Simulation summary

SrSc2F8 (C2/m, monoclinic), Hf substitutional on Sc (Hf_Sc) by r2SCAN with HSE06 band edges (remark: further charges may be stable) -> ZPL position for hole capture by a center of charge 0 6.48 eV, Franck–Condon shift for hole capture at charge 0 1.44 eV, average phonon energy for hole capture in charge state 0 55 meV, S (Huang–Rhys, lower bound) for h⁺ capture at q = 0 26.2, classical barrier height Eb for nonradiative h⁺ capture at q = 0 4.42 eV, luminescence peak if a centre of charge 0 captures a hole radiatively 5.05 eV
wurtzite CdSe (P63mc), Ti on Cd's site by HSE06 -> zero-phonon line (ZPL) for electron capture at q = +2 1.18 eV, reorganisation energy λ for electron capture by a centre of charge +2 0.40 eV, mean phonon energy of the q → q − 1 electron-capture transition with q = +2 25 meV, lower bound on the electron–phonon coupling strength (Huang–Rhys S) for electron capture at defect charge +2 15.8, classical electron capture barrier ΔEb (initial charge +2) 0.38 eV, luminescence peak if a centre of charge +2 captures an electron radiatively 0.78 eV
delta-GeS2, Al substitutional on Ge (Al_Ge) by r2SCAN+rVV10 with HSE06 band edges (remark: further charges may be stable) -> zero-phonon line (ZPL) for electron capture at q = 0 2.34 eV, reorganisation energy λ for electron capture by a centre of charge 0 0.84 eV, mean phonon energy of the q → q − 1 electron-capture transition with q = 0 30 meV, lower bound on the electron–phonon coupling strength (Huang–Rhys S) for electron capture at defect charge 0 28.0, classical electron capture barrier ΔEb (initial charge 0) 0.68 eV, luminescence peak if a centre of charge 0 captures an electron radiatively 1.51 eV
Sr6CaZr(BO3)6 (R-3), La on Ca's site by r2SCAN with HSE06 band edges (remark: further charges may be stable) -> ZPL position for hole capture by a center of charge 0 4.48 eV, Franck–Condon shift for hole capture at charge 0 1.24 eV, average phonon energy for hole capture in charge state 0 80 meV, S (Huang–Rhys, lower bound) for h⁺ capture at q = 0 15.5, classical barrier height Eb for nonradiative h⁺ capture at q = 0 2.11 eV, luminescence peak if a centre of charge 0 captures a hole radiatively 3.24 eV
Tb3CuSnS7 (P63), Sb on Sn's site by r2SCAN with HSE06 band edges -> zero-phonon line (ZPL) for electron capture at q = +1 1.29 eV, reorganisation energy λ for electron capture by a centre of charge +1 0.57 eV, mean phonon energy of the q → q − 1 electron-capture transition with q = +1 36 meV, lower bound on the electron–phonon coupling strength (Huang–Rhys S) for electron capture at defect charge +1 15.7, classical electron capture barrier ΔEb (initial charge +1) 0.23 eV, luminescence peak if a centre of charge +1 captures an electron radiatively 0.72 eV
MgCN2 (R-3m, rhombohedral), O substitutional on N (O_N) by r2SCAN with HSE06 band edges -> ZPL position for hole capture by a center of charge 0 3.04 eV, Franck–Condon shift for hole capture at charge 0 2.50 eV, average phonon energy for hole capture in charge state 0 89 meV, S (Huang–Rhys, lower bound) for h⁺ capture at q = 0 28.1, classical barrier height Eb for nonradiative h⁺ capture at q = 0 0.03 eV
Sr4Hf3SnO12 (P-1, triclinic), O monovacancy (V_O), on the 2i (0.43, 0.51, 0.75) site by r2SCAN with HSE06 band edges (remark: further charges may be stable) -> ZPL position for hole capture by a center of charge 0 2.98 eV, Franck–Condon shift for hole capture at charge 0 1.21 eV, average phonon energy for hole capture in charge state 0 51 meV, S (Huang–Rhys, lower bound) for h⁺ capture at q = 0 23.6, classical barrier height Eb for nonradiative h⁺ capture at q = 0 0.64 eV, luminescence peak if a centre of charge 0 captures a hole radiatively 1.77 eV
ScTaO4 (Pnc2), N on O's site, site 4c at 0.34 0.74 0.56 by r2SCAN with HSE06 band edges (remark: further charges may be stable) -> zero-phonon line (ZPL) for electron capture at q = 0 3.44 eV, reorganisation energy λ for electron capture by a centre of charge 0 1.21 eV, mean phonon energy of the q → q − 1 electron-capture transition with q = 0 56 meV, lower bound on the electron–phonon coupling strength (Huang–Rhys S) for electron capture at defect charge 0 21.7, luminescence peak if a centre of charge 0 captures an electron radiatively 2.23 eV
W2O3(PO4)2 (Pnma, orthorhombic), N substitutional on O (N_O), 4c position, (x, y, z) = (0.49, 0.25, 0.11) by r2SCAN with HSE06 band edges (remark: further charges may be stable) -> ZPL position for hole capture by a center of charge -1 2.08 eV
Sr3In2P4 (Pnnm, orthorhombic), P on the In site (P_In) by r2SCAN+rVV10 with HSE06 band edges (remark: further charges may be stable) -> ZPL position for hole capture by a center of charge -2 1.07 eV, Franck–Condon shift for hole capture at charge -2 0.39 eV, average phonon energy for hole capture in charge state -2 22 meV, classical barrier height Eb for nonradiative h⁺ capture at q = -2 0.30 eV, luminescence peak if a centre of charge -2 captures a hole radiatively 0.68 eV, full width at half maximum of the emission band at 300 K for hole capture at charge -2 0.34 eV
GaAl2N3 (Cc, monoclinic), Ga monovacancy (V_Ga) by r2SCAN with HSE06 band edges -> zero-phonon line (ZPL) for electron capture at q = -2 1.26 eV, reorganisation energy λ for electron capture by a centre of charge -2 0.64 eV, mean phonon energy of the q → q − 1 electron-capture transition with q = -2 80 meV, lower bound on the electron–phonon coupling strength (Huang–Rhys S) for electron capture at defect charge -2 8.0, classical electron capture barrier ΔEb (initial charge -2) 0.15 eV, luminescence peak if a centre of charge -2 captures an electron radiatively 0.62 eV
rutile GeO2 (P42/mnm), S on O's site by DD-RSH-CAM -> zero-phonon line (ZPL) for electron capture at q = +1 2.93 eV, reorganisation energy λ for electron capture by a centre of charge +1 0.91 eV, mean phonon energy of the q → q − 1 electron-capture transition with q = +1 80 meV, lower bound on the electron–phonon coupling strength (Huang–Rhys S) for electron capture at defect charge +1 11.4, classical electron capture barrier ΔEb (initial charge +1) 1.12 eV, luminescence peak if a centre of charge +1 captures an electron radiatively 2.02 eV
ordered Mg0.8Hg0.2S (R3m, rhombohedral), N substitutional on S (N_S), site 3a: 0 0 0.15 by r2SCAN with HSE06 band edges (remark: further charges may be stable) -> zero-phonon line (ZPL) for electron capture at q = 0 1.91 eV, reorganisation energy λ for electron capture by a centre of charge 0 0.66 eV, mean phonon energy of the q → q − 1 electron-capture transition with q = 0 41 meV, lower bound on the electron–phonon coupling strength (Huang–Rhys S) for electron capture at defect charge 0 15.8, classical electron capture barrier ΔEb (initial charge 0) 0.60 eV, luminescence peak if a centre of charge 0 captures an electron radiatively 1.25 eV
CaMg2As2 (P-3m1, trigonal), interstitial H atom (H_i) by r2SCAN with HSE06 band edges -> ZPL position for hole capture by a center of charge 0 1.14 eV, Franck–Condon shift for hole capture at charge 0 0.90 eV, average phonon energy for hole capture in charge state 0 63 meV, S (Huang–Rhys, lower bound) for h⁺ capture at q = 0 14.3, classical barrier height Eb for nonradiative h⁺ capture at q = 0 0.02 eV
Cs2Ac2ZrSe6 (C2/m), Cs on Ac's site by r2SCAN+rVV10 with HSE06 band edges (remark: further charges may be stable) -> zero-phonon line (ZPL) for electron capture at q = 0 1.56 eV, reorganisation energy λ for electron capture by a centre of charge 0 1.20 eV, mean phonon energy of the q → q − 1 electron-capture transition with q = 0 23 meV, lower bound on the electron–phonon coupling strength (Huang–Rhys S) for electron capture at defect charge 0 52.4, classical electron capture barrier ΔEb (initial charge 0) 0.03 eV
brannerite-type MgV2O6, Cr substitutional on Mg (Cr_Mg) by r2SCAN with HSE06 band edges (remark: further charges may be stable) -> zero-phonon line (ZPL) for electron capture at q = +4 2.97 eV, reorganisation energy λ for electron capture by a centre of charge +4 0.82 eV, mean phonon energy of the q → q − 1 electron-capture transition with q = +4 46 meV, lower bound on the electron–phonon coupling strength (Huang–Rhys S) for electron capture at defect charge +4 17.7, classical electron capture barrier ΔEb (initial charge +4) 1.41 eV, luminescence peak if a centre of charge +4 captures an electron radiatively 2.15 eV
LaSiP3 (P21/c, monoclinic), Ge substitutional on P (Ge_P), on the 4e position, fractional coordinates 0.16, 0.06, 0.46 by r2SCAN with HSE06 band edges -> zero-phonon line (ZPL) for electron capture at q = 0 0.83 eV, reorganisation energy λ for electron capture by a centre of charge 0 0.20 eV, mean phonon energy of the q → q − 1 electron-capture transition with q = 0 34 meV, lower bound on the electron–phonon coupling strength (Huang–Rhys S) for electron capture at defect charge 0 5.9, classical electron capture barrier ΔEb (initial charge 0) 0.50 eV, luminescence peak if a centre of charge 0 captures an electron radiatively 0.63 eV
MgInAlTe4 (I-4, tetragonal), N substitutional on Te (N_Te) by r2SCAN+rVV10 with HSE06 band edges (remark: further charges may be stable) -> zero-phonon line (ZPL) for electron capture at q = 0 1.77 eV, reorganisation energy λ for electron capture by a centre of charge 0 0.26 eV, mean phonon energy of the q → q − 1 electron-capture transition with q = 0 39 meV, lower bound on the electron–phonon coupling strength (Huang–Rhys S) for electron capture at defect charge 0 6.8, classical electron capture barrier ΔEb (initial charge 0) 2.15 eV, luminescence peak if a centre of charge 0 captures an electron radiatively 1.51 eV
WO2Cl2 (Pmc21), interstitial H by r2SCAN+rVV10 with HSE06 band edges (remark: further charges may be stable) -> ZPL position for hole capture by a center of charge 0 2.21 eV, Franck–Condon shift for hole capture at charge 0 0.37 eV, average phonon energy for hole capture in charge state 0 80 meV, S (Huang–Rhys, lower bound) for h⁺ capture at q = 0 4.6, classical barrier height Eb for nonradiative h⁺ capture at q = 0 2.31 eV, luminescence peak if a centre of charge 0 captures a hole radiatively 1.84 eV
Mg2SiO4 (P-3m1, trigonal), F substitutional on O (F_O), on the 6i (0.19, 0.81, 0.22) site by r2SCAN with HSE06 band edges -> ZPL position for hole capture by a center of charge -1 5.07 eV, Franck–Condon shift for hole capture at charge -1 1.66 eV, average phonon energy for hole capture in charge state -1 86 meV, S (Huang–Rhys, lower bound) for h⁺ capture at q = -1 19.3, luminescence peak if a centre of charge -1 captures a hole radiatively 3.41 eV
ordered Ga0.25Al0.75N (P-43m, cubic), Mg substitutional on Ga (Mg_Ga) by r2SCAN with HSE06 band edges (remark: further charges may be stable) -> zero-phonon line (ZPL) for electron capture at q = 0 3.50 eV, reorganisation energy λ for electron capture by a centre of charge 0 0.62 eV, mean phonon energy of the q → q − 1 electron-capture transition with q = 0 75 meV, lower bound on the electron–phonon coupling strength (Huang–Rhys S) for electron capture at defect charge 0 8.3, classical electron capture barrier ΔEb (initial charge 0) 3.34 eV, luminescence peak if a centre of charge 0 captures an electron radiatively 2.88 eV
3R-MoSeS (R3m), interstitial H by r2SCAN+rVV10 with HSE06 band edges -> ZPL position for hole capture by a center of charge 0 0.94 eV, Franck–Condon shift for hole capture at charge 0 0.08 eV, luminescence peak if a centre of charge 0 captures a hole radiatively 0.86 eV, full width at half maximum of the emission band at 300 K for hole capture at charge 0 0.15 eV
AgMg2GaTe4 (I-42m, tetragonal), Te monovacancy (V_Te) by r2SCAN+rVV10 with HSE06 band edges -> ZPL position for hole capture by a center of charge +1 1.09 eV, Franck–Condon shift for hole capture at charge +1 0.62 eV, average phonon energy for hole capture in charge state +1 13 meV, S (Huang–Rhys, lower bound) for h⁺ capture at q = +1 48.6, classical barrier height Eb for nonradiative h⁺ capture at q = +1 0.09 eV, luminescence peak if a centre of charge +1 captures a hole radiatively 0.47 eV
CuMg2GaSe4 (I-42m, tetragonal), Mg on the Ga site (Mg_Ga) by r2SCAN with HSE06 band edges (remark: further charges may be stable) -> zero-phonon line (ZPL) for electron capture at q = 0 1.70 eV, reorganisation energy λ for electron capture by a centre of charge 0 0.10 eV, luminescence peak if a centre of charge 0 captures an electron radiatively 1.60 eV, emission linewidth at 300 K for electron capture by the 0 charge state 0.17 eV